Calculated properties

Q: What does r2SCAN give for NdPt3B (space group P4mm, tetragonal)?
A: The interband ε2 (0.5 eV) is 10, the interband ε2 (0.75 eV) is 20, the interband ε2 (1 eV) is 34, the interband ε2 (1.25 eV) is 38, the interband ε2 (1.5 eV) is 36 and the interband ε2 (2 eV) is 35.

Task: estimate the r2SCAN result for V3Ru (space group Immm, orthorhombic).
Answer: interband ε2 (0.5 eV) 66, interband ε2 (0.75 eV) 51, interband ε2 (1 eV) 45, interband ε2 (1.25 eV) 40, interband ε2 (1.5 eV) 39 and interband ε2 (2 eV) 34

Task: estimate the r2SCAN result for CaPd3Ge (space group P4mm, tetragonal).
Answer: interband ε2 (3 eV) 10 and interband ε2 (5 eV) 4.3

Task: estimate the r2SCAN result for Co2PtSi4 (space group R-3m).
Answer: interband ε2 (3 eV) 9.9 and interband ε2 (5 eV) 12

Task: estimate the r2SCAN result for BaAg6Ge2 (space group P4/mmm, tetragonal).
Answer: interband ε2 (0.5 eV) 41, interband ε2 (0.75 eV) 47, interband ε2 (1 eV) 26, interband ε2 (1.25 eV) 25, interband ε2 (1.5 eV) 18 and interband ε2 (2 eV) 17

Task: estimate the r2SCAN result for Zr4C3As (space group P63/mmc).
Answer: interband ε2 (3 eV) 13 and interband ε2 (5 eV) 9.2

Task: estimate the r2SCAN+rVV10 result for SrZr4Se8 (space group R-3m, rhombohedral).
Answer: interband ε2 (3 eV) 3.3 and interband ε2 (5 eV) 9.0

Q: What does r2SCAN give for BaAg3 (space group Pnma)?
A: The interband ε2 (3 eV) is 5.0 and the interband ε2 (5 eV) is 4.2.

Task: estimate the r2SCAN result for LaIr4B4 (space group P4_2/n, tetragonal).
Answer: interband ε2 (3 eV) 15 and interband ε2 (5 eV) 10

Task: estimate the r2SCAN result for Ti4PdN2 (space group Cmcm).
Answer: interband ε2 (0.5 eV) 61, interband ε2 (0.75 eV) 46, interband ε2 (1 eV) 42, interband ε2 (1.25 eV) 30, interband ε2 (1.5 eV) 26 and interband ε2 (2 eV) 18

Task: estimate the r2SCAN result for Sr2InRhO6 (space group Fm-3m).
Answer: interband ε2 (0.5 eV) 1.5, interband ε2 (0.75 eV) 0.19, interband ε2 (1 eV) 0.39, interband ε2 (1.25 eV) 2.8, interband ε2 (1.5 eV) 3.8 and interband ε2 (2 eV) 2.4

Q: What does r2SCAN give for Y4Ru2Zn (space group R-3m, rhombohedral)?
A: The interband ε2 (0.5 eV) is 37, the interband ε2 (0.75 eV) is 31, the interband ε2 (1 eV) is 29, the interband ε2 (1.25 eV) is 32, the interband ε2 (1.5 eV) is 21 and the interband ε2 (2 eV) is 21.

Q: What does r2SCAN give for BaNiSn (space group P21/c)?
A: The interband ε2 (0.5 eV) is 45, the interband ε2 (0.75 eV) is 35, the interband ε2 (1 eV) is 30, the interband ε2 (1.25 eV) is 23, the interband ε2 (1.5 eV) is 17 and the interband ε2 (2 eV) is 12.

Q: What does r2SCAN give for ScRhPdAl (space group F-43m, cubic)?
A: The interband ε2 (3 eV) is 10 and the interband ε2 (5 eV) is 13.

Task: estimate the r2SCAN+rVV10 result for CuGe2Te4 (space group P-42m, tetragonal).
Answer: interband ε2 (3 eV) 11 and interband ε2 (5 eV) 6.8

Q: What does r2SCAN give for LaIrAl4Si2 (space group P4/mmm, tetragonal)?
A: The interband ε2 (3 eV) is 16 and the interband ε2 (5 eV) is 11.